We ran HSE06 + spin-orbit coupling on holes in β-Zn$_{2}$BaAs$_{2}$ and found that its thermoelectric power at 600 K and a carrier density of 1e+18 cm⁻³ is 94 uV/K, its thermoelectric power at 600 K and a carrier density of 1e+19 cm⁻³ is 255 uV/K, its thermoelectric power at 600 K and a carrier density of 1e+20 cm⁻³ is 121 uV/K and its thermoelectric power at 600 K and a carrier density of 1e+21 cm⁻³ is 84 uV/K. When electron transport in ZnLiPO$_{4}$ (Pna2$_{1}$) is calculated with r2SCAN + spin-orbit coupling, the thermoelectric power at 600 K and a carrier density of 1e+18 cm⁻³ is -503 uV/K, the thermoelectric power at 600 K and a carrier density of 1e+19 cm⁻³ is -307 uV/K and the thermoelectric power at 600 K and a carrier density of 1e+20 cm⁻³ is -131 uV/K. We ran r2SCAN + spin-orbit coupling on holes in stannite SnCdCu$_{2}$Te$_{4}$ (remark: The undoped crystal's own electrons and holes change the coefficient by 10 μV/K or more up to 10¹⁹ per cm³ at 300 K, up to 10²⁰ at 600 K and up to 10²⁰ at 900 K, and the second set's often at heavier doping and lower temperature too. Those values, of which some even have their sign reversed, hang on the gap, and on giving electrons and holes the same relaxation time. r2SCAN usually makes a gap too narrow. HSE06 gives these bands a gap of 0.51 eV) and found that its thermoelectric power at 600 K and a carrier density of 1e+18 cm⁻³ is -54 uV/K, its thermoelectric power at 600 K and a carrier density of 1e+19 cm⁻³ is 9 uV/K, its thermoelectric power at 600 K and a carrier density of 1e+20 cm⁻³ is 150 uV/K and its thermoelectric power at 600 K and a carrier density of 1e+21 cm⁻³ is 67 uV/K. We ran HSE06 + spin-orbit coupling on holes in Bi$_{2}$Ge$_{2}$O$_{7}$ (C2/m) and found that its thermoelectric power at 600 K and a carrier density of 1e+18 cm⁻³ is 665 uV/K, its thermoelectric power at 600 K and a carrier density of 1e+19 cm⁻³ is 467 uV/K, its thermoelectric power at 600 K and a carrier density of 1e+20 cm⁻³ is 272 uV/K and its thermoelectric power at 600 K and a carrier density of 1e+21 cm⁻³ is 105 uV/K. We ran r2SCAN + spin-orbit coupling on electrons in LiMg2RuH7 (P63/mmc) and found that its thermoelectric power at 600 K and a carrier density of 1e+18 cm⁻³ is -654 uV/K, its thermoelectric power at 600 K and a carrier density of 1e+19 cm⁻³ is -456 uV/K, its thermoelectric power at 600 K and a carrier density of 1e+20 cm⁻³ is -262 uV/K and its thermoelectric power at 600 K and a carrier density of 1e+21 cm⁻³ is -98 uV/K. We ran HSE06 + spin-orbit coupling on electron transport in quartz-type GaPO$_{4}$ and found that its thermoelectric power at 600 K and a carrier density of 1e+18 cm⁻³ is -494 uV/K, its thermoelectric power at 600 K and a carrier density of 1e+19 cm⁻³ is -298 uV/K and its thermoelectric power at 600 K and a carrier density of 1e+20 cm⁻³ is -125 uV/K. We ran r2SCAN + spin-orbit coupling on holes in InN (F-43m) (remark: The undoped crystal's own electrons and holes change the coefficient by 10 μV/K or more up to 10²⁰ per cm³ at 300 K, up to 10²⁰ at 600 K and up to 10²⁰ at 900 K, and the second set's often at heavier doping and lower temperature too. Those values, of which some even have their sign reversed, hang on the gap, and on giving electrons and holes the same relaxation time. r2SCAN can close a real gap. HSE06 gives these bands a gap of 0.48 eV) and found that its thermoelectric power at 600 K and a carrier density of 1e+18 cm⁻³ is -46 uV/K, its thermoelectric power at 600 K and a carrier density of 1e+19 cm⁻³ is 13 uV/K, its thermoelectric power at 600 K and a carrier density of 1e+20 cm⁻³ is 246 uV/K and its thermoelectric power at 600 K and a carrier density of 1e+21 cm⁻³ is 139 uV/K. When holes in ordered Hg$_{0.5}$Zn$_{0.5}$Te (Cm) is calculated with HSE06 + spin-orbit coupling, the thermoelectric power at 600 K and a carrier density of 1e+18 cm⁻³ is 515 uV/K, the thermoelectric power at 600 K and a carrier density of 1e+19 cm⁻³ is 324 uV/K, the thermoelectric power at 600 K and a carrier density of 1e+20 cm⁻³ is 160 uV/K and the thermoelectric power at 600 K and a carrier density of 1e+21 cm⁻³ is 53 uV/K. We ran r2SCAN + spin-orbit coupling on electron transport in InAgTe$_{2}$ (Pna2$_{1}$) (remark: The undoped crystal's own electrons and holes change the coefficient by 10 μV/K or more up to 10¹⁸ per cm³ at 900 K, and the second set's often at heavier doping and lower temperature too. Those values hang on the gap, and on giving electrons and holes the same relaxation time. r2SCAN usually makes a gap too narrow. HSE06 gives these bands a gap of 0.85 eV) and found that its thermoelectric power at 600 K and a carrier density of 1e+18 cm⁻³ is -255 uV/K and its thermoelectric power at 600 K and a carrier density of 1e+19 cm⁻³ is -106 uV/K. When electron transport in strontianite (SrCO$_{3}$) is calculated with r2SCAN + spin-orbit coupling, the thermoelectric power at 600 K and a carrier density of 1e+18 cm⁻³ is -585 uV/K, the thermoelectric power at 600 K and a carrier density of 1e+19 cm⁻³ is -388 uV/K, the thermoelectric power at 600 K and a carrier density of 1e+20 cm⁻³ is -199 uV/K and the thermoelectric power at 600 K and a carrier density of 1e+21 cm⁻³ is -59 uV/K. When electrons in scheelite LuNbO4 (I41/a) is calculated with HSE06 + spin-orbit coupling, the thermoelectric power at 600 K and a carrier density of 1e+18 cm⁻³ is -814 uV/K, the thermoelectric power at 600 K and a carrier density of 1e+19 cm⁻³ is -616 uV/K, the thermoelectric power at 600 K and a carrier density of 1e+20 cm⁻³ is -418 uV/K and the thermoelectric power at 600 K and a carrier density of 1e+21 cm⁻³ is -220 uV/K. We ran HSE06 + spin-orbit coupling on holes in Ti$_{2}$BaO$_{5}$ (C2) and found that its thermoelectric power at 600 K and a carrier density of 1e+18 cm⁻³ is 710 uV/K, its thermoelectric power at 600 K and a carrier density of 1e+19 cm⁻³ is 512 uV/K, its thermoelectric power at 600 K and a carrier density of 1e+20 cm⁻³ is 313 uV/K and its thermoelectric power at 600 K and a carrier density of 1e+21 cm⁻³ is 114 uV/K.